First-principles data

Task: estimate the HSEsol result for C15 Pt2Ce (remark: in its own antiferromagnetic order).
Answer: total spin moment per formula unit 0.00 μB

Task: estimate the B3LYP result for YCrO4 (yttrium chromate(V)) in I4_1/amd (remark: in its own antiferromagnetic order).
Answer: total spin moment 0.00 μB per formula unit

Q: What does HSE06 give for Sn2K2O3 in I2_13?
A: The magnetic moment per formula unit is 0.00 μB.

Q: What does rVV10 give for Mo2NbVSe8 in Pmm2 (remark: another spin order may be lower)?
A: The magnetic moment is 0.66 μB/formula unit.